DFT results

Compound  Symmetry  Case  Method  Result
MgSe1−xSx (x = 0.378)  #216  statistically disordered mixed crystal  HSE06 hybrid DFT  calculated E_g (with SOC) 3.75 eV; calculated band gap bowing parameter 0.68 eV
CeIn2  Imma  -  r2SCAN meta-GGA  average interband dielectric loss factor ε″ over the 800–2500 nm band 34
K3VO3S  #11  nitrogen replacing sulfur  r²SCAN with HSE06 band edges  ZPL energy for hole capture by the -1 charge state 2.21 eV; E_rel (h⁺ capture at q = -1) 0.94 eV; average phonon energy for hole capture in charge state -1 68 meV; S (Huang–Rhys, lower bound) for h⁺ capture at q = -1 14.0; classical nonradiative hole-trapping barrier (defect charge -1 before capture) 0.43 eV; peak photon energy emitted if hole capture by the -1 charge state is radiative 1.27 eV
CsRbLi2Te2  P4mm  -  r2SCAN meta-GGA  volume 34.3 A^3/atom
cadmium tin phosphide (101) grown on silver gallium selenide (101)  -  -  r²SCAN+rVV10  interfacial separation energy per unit area 0.91 J m-2; closest atomic contact across the interface 2.45 Å
TiNiB3  Cmcm  -  r2SCAN meta-GGA  real dielectric function ε_1(633 nm) 4.9; imaginary part of the dielectric constant at a wavelength of 633 nm 23
Ba2Cd2Sb3  #12  -  r²SCAN+rVV10  energy separation ΔE to the next valence band 0.30 eV
C6H4BCl3N2Se  #12  -  r²SCAN with spin–orbit coupling  SOC-induced valence-band spin splitting 0.00 meV; valence-band spin-splitting coefficient α 0.00 eV Å; magnitude of the conduction-band spin splitting 0.00 meV; spin-splitting parameter α of the conduction band 0.00 eV Å
aluminum(100) grown on SnF3(100)  -  -  r²SCAN+rVV10  minimum distance across the interface d_min 1.84 Å; dipole-induced potential shift at the interface -0.514 eV
Th2CoB10  Pbam  -  r2SCAN meta-GGA  total magnetic moment per atom 0.00 μB/atom
V15Ru  #221  -  r2SCAN meta-GGA  λ at the reflectance dip 470 nm; reflectance at the local minimum of the reflection spectrum 53 %
CaB4S7  #31  sulfur self-interstitial  r²SCAN with HSE06 band edges  no. of unpaired e⁻ (charge +2) 0.00; no. of unpaired e⁻ (charge +1) 1; no. of unpaired e⁻ (charge 0) 0.00; no. of unpaired e⁻ (charge -2) 0.00
K2Nd(NO3)5·2H2O  #43  -  r2SCAN meta-GGA  energy separation ΔE to the next valence band 0.00 eV
La2Rh5Zn2Bi  #127  -  r2SCAN meta-GGA  unscreened free-electron (Drude) plasma energy 3.50 eV; minimum unscreened plasma energy over polarizations 2.90 eV; energy of the lowest-lying plasmon 11.03 eV; solar absorptivity of the opaque material 47 %; visible light transmission (VLT) through a 10 nm film 23 %; spectral width of the hyperbolic regime 0.00 eV
La2YScSe6  P21/c  -  r²SCAN+rVV10  calculated energy band gap 1.87 eV
Sc2Hf2Zr  #166  -  r2SCAN meta-GGA  worst-axis ρ_0λ 31.8 ×10⁻¹⁶ Ω m²